Computed values

r2SCAN run on Cr2NiPt9 [P4/mmm] finished: number of electrons in occupied 3d states per Cr atom = 4.9, centroid of the occupied Cr 3d PDOS (EF = 0) = -2.24 eV, number of electrons in occupied 3d states per Ni atom = 8.7, centroid of the occupied Ni 3d PDOS (EF = 0) = -1.97 eV, number of electrons in occupied 5d states per Pt atom = 8.9, centroid of the occupied Pt 5d PDOS (EF = 0) = -3.67 eV
r2SCAN run on Ti6RhPt5 [C2/m] finished: number of electrons in occupied 3d states per Ti atom = 2.8, centroid of the occupied Ti 3d PDOS (EF = 0) = -2.15 eV, number of electrons in occupied 4d states per Rh atom = 8.3, centroid of the occupied Rh 4d PDOS (EF = 0) = -2.95 eV, number of electrons in occupied 5d states per Pt atom = 8.9, centroid of the occupied Pt 5d PDOS (EF = 0) = -4.22 eV
r²SCAN+rVV10 run on GaAl2Te3 [C2/m] finished: number of electrons in occupied 5p states per Te atom = 4.3, centroid of the occupied Te 5p PDOS (E_VBM = 0) = -2.64 eV
r²SCAN+U run on Zn3Fe2Al4O12 [C2/m] finished: number of electrons in occupied 2p states per O atom = 5.2, centroid of the occupied O 2p PDOS (E_VBM = 0) = -3.25 eV
r2SCAN run on Ba14Rh3Ag6 [P3m1] finished: number of electrons in occupied 5p states per Ba atom = 6.0, centroid of the occupied Ba 5p PDOS (EF = 0) = -14.36 eV, number of electrons in occupied 4d states per Rh atom = 9.1, centroid of the occupied Rh 4d PDOS (EF = 0) = -2.07 eV, number of electrons in occupied 4d states per Ag atom = 9.9, centroid of the occupied Ag 4d PDOS (EF = 0) = -5.02 eV
r²SCAN+rVV10 run on TlAgGeBr4 [P21/m] finished: number of electrons in occupied 6s states per Tl atom = 2.0, centroid of the occupied Tl 6s PDOS (E_VBM = 0) = -3.84 eV, number of electrons in occupied 6p states per Tl atom = 0.8, number of electrons in occupied 4d states per Ag atom = 9.9, centroid of the occupied Ag 4d PDOS (E_VBM = 0) = -2.47 eV, number of electrons in occupied 4s states per Ge atom = 1.9
r2SCAN run on Mn3Fe3Si2 [R3m] finished: number of electrons in occupied 3d states per Mn atom = 5.9, centroid of the occupied Mn 3d PDOS (EF = 0) = -2.61 eV, number of electrons in occupied 3d states per Fe atom = 6.8, centroid of the occupied Fe 3d PDOS (EF = 0) = -2.56 eV, number of electrons in occupied 3p states per Si atom = 3.3, centroid of the occupied Si 3p PDOS (EF = 0) = -4.55 eV
r2SCAN run on Ti7Bi2 [P-62m] finished: number of electrons in occupied 3d states per Ti atom = 3.0, centroid of the occupied Ti 3d PDOS (EF = 0) = -1.39 eV, number of electrons in occupied 6s states per Bi atom = 1.6, centroid of the occupied Bi 6s PDOS (EF = 0) = -11.96 eV, number of electrons in occupied 6p states per Bi atom = 3.9, centroid of the occupied Bi 6p PDOS (EF = 0) = -3.69 eV
r2SCAN run on LaCuZn2Al [Imm2] finished: number of electrons in occupied 5d states per La atom = 2.5, centroid of the occupied La 5d PDOS (EF = 0) = -2.00 eV, number of electrons in occupied 4f states per La atom = 0.2, centroid of the occupied La 4f PDOS (EF = 0) = -1.48 eV, number of electrons in occupied 3d states per Cu atom = 9.7, centroid of the occupied Cu 3d PDOS (EF = 0) = -3.18 eV
r²SCAN+U run on BaCo2SbF8 [P-1] finished: number of electrons in occupied 5p states per Sb atom = 1.0, centroid of the occupied Sb 5p PDOS (EF = 0) = -8.74 eV, number of electrons in occupied 2p states per F atom = 5.6, centroid of the occupied F 2p PDOS (EF = 0) = -7.15 eV
r²SCAN+U run on Pu2Ti2O7 [C2/m] finished: number of electrons in occupied 6d states per Pu atom = 1.1, centroid of the occupied Pu 6d PDOS (E_VBM = 0) = -4.77 eV, number of electrons in occupied 5f states per Pu atom = 5.2, centroid of the occupied Pu 5f PDOS (E_VBM = 0) = -0.50 eV, number of electrons in occupied 3d states per Ti atom = 2.0, centroid of the occupied Ti 3d PDOS (E_VBM = 0) = -4.86 eV
r2SCAN run on Mn4As6S3 [R3m] finished: number of electrons in occupied 3d states per Mn atom = 5.5, centroid of the occupied Mn 3d PDOS (EF = 0) = -3.13 eV, number of electrons in occupied 4s states per As atom = 1.8, centroid of the occupied As 4s PDOS (EF = 0) = -10.87 eV, number of electrons in occupied 4p states per As atom = 3.4, centroid of the occupied As 4p PDOS (EF = 0) = -3.25 eV
r2SCAN run on CsNdP4O12 [P21/c] finished: number of electrons in occupied 5p states per Cs atom = 6.0, centroid of the occupied Cs 5p PDOS (E_VBM = 0) = -5.43 eV, number of electrons in occupied 5d states per Nd atom = 1.1, centroid of the occupied Nd 5d PDOS (E_VBM = 0) = -3.36 eV, number of electrons in occupied 3p states per P atom = 1.1, centroid of the occupied P 3p PDOS (E_VBM = 0) = -5.36 eV
r2SCAN run on Sr2CuAu6Al [C2/m] finished: number of electrons in occupied 3d states per Cu atom = 9.8, centroid of the occupied Cu 3d PDOS (EF = 0) = -2.64 eV, number of electrons in occupied 5d states per Au atom = 9.8, centroid of the occupied Au 5d PDOS (EF = 0) = -4.77 eV, number of electrons in occupied 3p states per Al atom = 2.7, centroid of the occupied Al 3p PDOS (EF = 0) = -3.49 eV
r2SCAN run on Pt5CuZn4 [P4/mmm] finished: number of electrons in occupied 5d states per Pt atom = 9.3, centroid of the occupied Pt 5d PDOS (EF = 0) = -3.26 eV, number of electrons in occupied 3d states per Cu atom = 9.7, centroid of the occupied Cu 3d PDOS (EF = 0) = -2.31 eV, number of electrons in occupied 3d states per Zn atom = 10, centroid of the occupied Zn 3d PDOS (EF = 0) = -7.34 eV
r2SCAN run on PtCuZn2 [Pmmn] finished: number of electrons in occupied 5d states per Pt atom = 9.4, centroid of the occupied Pt 5d PDOS (EF = 0) = -3.67 eV, number of electrons in occupied 3d states per Cu atom = 9.8, centroid of the occupied Cu 3d PDOS (EF = 0) = -3.16 eV, number of electrons in occupied 3d states per Zn atom = 10, centroid of the occupied Zn 3d PDOS (EF = 0) = -7.67 eV
r²SCAN+rVV10 run on CsYSeS [P-3m1] finished: number of electrons in occupied 5p states per Cs atom = 6.0, centroid of the occupied Cs 5p PDOS (E_VBM = 0) = -8.37 eV, number of electrons in occupied 4d states per Y atom = 1.7, number of electrons in occupied 4p states per Se atom = 4.9, centroid of the occupied Se 4p PDOS (E_VBM = 0) = -1.53 eV, number of electrons in occupied 3p states per S atom = 5.0
r²SCAN+rVV10 run on C3H18N3Na3O9S3 [R-3] finished: number of electrons in occupied 1s states per H atom = 0.4, centroid of the occupied H 1s PDOS (E_VBM = 0) = -7.18 eV, number of electrons in occupied 3p states per S atom = 4.4, centroid of the occupied S 3p PDOS (E_VBM = 0) = -1.22 eV
r²SCAN+rVV10 run on C14H32N6 [P-1] finished: number of electrons in occupied 2p states per C atom = 2.9, centroid of the occupied C 2p PDOS (E_VBM = 0) = -5.75 eV, number of electrons in occupied 1s states per H atom = 0.7, centroid of the occupied H 1s PDOS (E_VBM = 0) = -5.77 eV, number of electrons in occupied 2p states per N atom = 3.7, centroid of the occupied N 2p PDOS (E_VBM = 0) = -4.32 eV
r²SCAN+rVV10 run on C9H8N2O7S [P-1] finished: number of electrons in occupied 2p states per C atom = 2.7, centroid of the occupied C 2p PDOS (E_VBM = 0) = -5.31 eV, number of electrons in occupied 1s states per H atom = 0.5, centroid of the occupied H 1s PDOS (E_VBM = 0) = -6.70 eV, number of electrons in occupied 2p states per O atom = 4.7, centroid of the occupied O 2p PDOS (E_VBM = 0) = -3.45 eV
r2SCAN run on NbWIr2 [Pmmm] finished: number of electrons in occupied 4d states per Nb atom = 4.2, centroid of the occupied Nb 4d PDOS (EF = 0) = -2.76 eV, number of electrons in occupied 5d states per W atom = 4.9, centroid of the occupied W 5d PDOS (EF = 0) = -3.01 eV, number of electrons in occupied 5d states per Ir atom = 7.8, centroid of the occupied Ir 5d PDOS (EF = 0) = -3.37 eV
r2SCAN run on W3Mo3B4 [Amm2] finished: number of electrons in occupied 5d states per W atom = 4.8, centroid of the occupied W 5d PDOS (EF = 0) = -3.85 eV, number of electrons in occupied 4d states per Mo atom = 5.1, centroid of the occupied Mo 4d PDOS (EF = 0) = -3.94 eV, number of electrons in occupied 2p states per B atom = 2.5, centroid of the occupied B 2p PDOS (EF = 0) = -5.01 eV
r²SCAN+rVV10 run on IrSbXeF12 [Cc] finished: number of electrons in occupied 5p states per Xe atom = 4.6, centroid of the occupied Xe 5p PDOS (E_VBM = 0) = -3.03 eV, number of electrons in occupied 2p states per F atom = 5.5, centroid of the occupied F 2p PDOS (E_VBM = 0) = -3.82 eV
r2SCAN run on LaHf4N6 [Cmcm] finished: number of electrons in occupied 5d states per La atom = 1.4, centroid of the occupied La 5d PDOS (EF = 0) = -4.42 eV, number of electrons in occupied 4f states per La atom = 0.2, centroid of the occupied La 4f PDOS (EF = 0) = -3.57 eV, number of electrons in occupied 5d states per Hf atom = 2.1, centroid of the occupied Hf 5d PDOS (EF = 0) = -5.01 eV